YV₃O₉ in P2₁/m
functional: hybrid DFT (HSE06)
enthalpy of formation: -2.66 eV/atom

MgHfN₂ in I4₁/amd
functional: r²SCAN+rVV10
enthalpy of formation: -1.74 eV/atom

Sn5GeAs6 in Cm
functional: r²SCAN+rVV10
enthalpy of formation: -0.07 eV/atom

Na₃CeAc₂S₆ in C2/m
functional: r²SCAN+rVV10
enthalpy of formation: -2.09 eV/atom

Hf4Pb2C3 in P-6m2
functional: DFT (r2SCAN)
enthalpy of formation: -0.81 eV/atom

Zr₅Bi₃N in P6₃/mcm
functional: DFT (r2SCAN)
enthalpy of formation: -0.73 eV/atom

klockmannite copper(II) selenide
functional: PBE+D3
enthalpy of formation: -0.05 eV/atom
measured: formation enthalpy = -39.5 kJ/mol (α, 298.15 K, direct synthesis calorimetry)

Si₃Ge₂Sn in I4̄m2
functional: DFT (LDA)
remark: doubtful: it includes the strain energy of another functional's geometry
enthalpy of formation: 0.07 eV/atom

KAuS₂ in Cmcm
functional: DFT (LDA)
remark: doubtful: it includes the strain energy of another functional's geometry
enthalpy of formation: -0.60 eV/atom

TlMnTiCl₆ in Cc
functional: r²SCAN+U+rVV10
enthalpy of formation: -1.64 eV/atom

tungsten tetraboride in P6₃/mmc
functional: AM05
enthalpy of formation: -0.28 eV/atom

Cs₂SnW₃O₁₂ in C2
functional: DFT (r2SCAN)
enthalpy of formation: -2.32 eV/atom

Ti2Nb2NiAl7 in Imm2
functional: DFT (r2SCAN)
enthalpy of formation: -0.44 eV/atom

UOs₂ in P6₃/mmc
functional: DFT (r2SCAN)
enthalpy of formation: -0.15 eV/atom

PbBi2Nb2O9 in Cmc21
functional: DFT (r2SCAN)
enthalpy of formation: -2.16 eV/atom

Y4Bi3Se in Cmmm
functional: r²SCAN+rVV10
enthalpy of formation: -1.35 eV/atom

Ga3Br5 in P1
functional: r²SCAN+rVV10
enthalpy of formation: -0.74 eV/atom

BaCaTe2 in P4/mmm
functional: vdW-DF3-opt1
enthalpy of formation: -1.74 eV/atom

SrTiO₂(TeO₃) in P1̄
functional: DFT (r2SCAN)
enthalpy of formation: -2.49 eV/atom

Nb₂SeS₂ in P2₁/m
functional: r²SCAN+rVV10
enthalpy of formation: -1.21 eV/atom

CsVS2 in C2/c
functional: r²SCAN+rVV10
enthalpy of formation: -1.35 eV/atom

NbIr₂ in Cmcm
functional: BEEF-vdW
remark: doubtful: it includes the strain energy of another functional's geometry
enthalpy of formation: -0.45 eV/atom

Ni₂SnSb in P6̄m2
functional: DFT (r2SCAN)
enthalpy of formation: -0.26 eV/atom

Li3TbTe3 in R-3
functional: r²SCAN+rVV10
enthalpy of formation: -1.35 eV/atom